First-principles data

BEEF-vdW, on RPBE's structures gives a (001) slab of HfNi2Si3 in I4/mmm, no. 139 (slab: large) a ΔE_ads of H* (DFT, BEEF-vdW) of -0.53 eV. BEEF-vdW, on RPBE's structures predicts that a (001) slab of SrIr3Ge3 in I4/mmm, no. 139 (slab: large) has a ΔE_ads of H* (DFT, BEEF-vdW) of 0.21 eV, a CO adsorption energy (BEEF-vdW) of -0.13 eV and a difference in adsorption energies (H minus CO) at the BEEF-vdW level of 0.33 eV.